tetragonal TlKCl4 (I41/a) by Boltzmann equation in r2SCAN+rVV10 -> mean fractional phonon linewidth ⟨Γ/ω⟩ at T = 300 K from vdW-corrected r²SCAN 9.9 %